Computed values

compound	symmetry	method	volume [Å³ per atom]
Al1 Co2 Sc8	#12	r2SCAN meta-GGA	21.1
lithium magnesium germanate (Li<sub>2</sub>MgGeO<sub>4</sub>)	#31	r2SCAN meta-GGA	10.7